Calculated properties

Compound; Symmetry; Theory; Result
Sc4Ni2PdIn; R-3m; r²SCAN; "abs(CQ) for Pd 33.3 MHz; highest ν_NQR(Pd) 9.99 MHz; Vzz(In) -3.27 ×10²¹ V/m²; asymmetry parameter η of the In EFG tensor 0.00; abs(CQ) for In 61.1 MHz; highest ν_NQR(In) 10.2 MHz"
BiScB2O6; R-3; r²SCAN; "abs(CQ) for Sc 7.38 MHz; highest ν_NQR(Sc) 1.58 MHz; Vzz(B) 3.16 ×10²¹ V/m²; asymmetry parameter η of the B EFG tensor 0.00; abs(CQ) for B 3.10 MHz; highest ν_NQR(B) 1.55 MHz"
LaCu3Al2; Cmcm; r²SCAN; "abs(CQ) for Al 2.53 MHz; highest ν_NQR(Al) 0.725 MHz"
Pd12BaGe6; R-3m; r²SCAN; "abs(CQ) for Ge 23.6 MHz; highest ν_NQR(Ge) 3.77 MHz"
Ga2Ni6Pr3; Im-3m; r²SCAN; "abs(CQ) for Ga 13.6 MHz; highest ν_NQR(Ga) 6.81 MHz"
C10H12ClN3O; P-1; r²SCAN+rVV10; "abs(CQ) for Cl 4.44 MHz; highest ν_NQR(Cl) 2.44 MHz"
ZrLaP2; R-3m; r²SCAN; "abs(CQ) for Zr 7.58 MHz; highest ν_NQR(Zr) 2.27 MHz; Vzz(P) -0.29 ×10²¹ V/m²; asymmetry parameter η of the P EFG tensor 0.00"
Sn4InBa; Immm; r²SCAN; "abs(CQ) for In 97.0 MHz; highest ν_NQR(In) 14.8 MHz; Vzz(Sn) 9.36 ×10²¹ V/m²; asymmetry parameter η of the Sn EFG tensor 0.83"
VCu2Ba2F12; P-1; r²SCAN+U; "abs(CQ) for Cu 108 MHz; highest ν_NQR(Cu) 61.0 MHz; Vzz(V) 6.88 ×10²¹ V/m²; asymmetry parameter η of the V EFG tensor 0.41; abs(CQ) for V 8.65 MHz; highest ν_NQR(V) 1.82 MHz"
Cs2KTiF6; Immm; r²SCAN+U; "abs(CQ) for K 0.303 MHz; highest ν_NQR(K) 0.155 MHz; Vzz(Ti) 8.97 ×10²¹ V/m²; asymmetry parameter η of the Ti EFG tensor 0.17; abs(CQ) for Ti 53.6 MHz; highest ν_NQR(Ti) 11.4 MHz"
PdIrSrGe2; I-4m2; r²SCAN; "abs(CQ) for Pd 59.4 MHz; highest ν_NQR(Pd) 17.8 MHz; Vzz(Ge) -6.07 ×10²¹ V/m²; asymmetry parameter η of the Ge EFG tensor 0.75; abs(CQ) for Ge 28.8 MHz; highest ν_NQR(Ge) 4.57 MHz"
Cu2Ni15Ca2; R-3m; r²SCAN; "abs(CQ) for Cu 11.6 MHz; highest ν_NQR(Cu) 5.78 MHz"
LiTlReCl6; P-31c; r²SCAN+rVV10; "abs(CQ) for Cl 29.3 MHz; highest ν_NQR(Cl) 14.8 MHz"
SrIn2Ge; P21/m; r²SCAN; "abs(CQ) for Ge 10.4 MHz; highest ν_NQR(Ge) 1.58 MHz"
RbK2AgBr4; Cmcm; r²SCAN+rVV10; "abs(CQ) for K 1.02 MHz; highest ν_NQR(K) 0.511 MHz; Vzz(Ag) -1.08 ×10²¹ V/m²; asymmetry parameter η of the Ag EFG tensor 0.10"
Be2MgPuH8; P-3; r²SCAN; "abs(CQ) for Be 0.084 MHz; highest ν_NQR(Be) 0.043 MHz"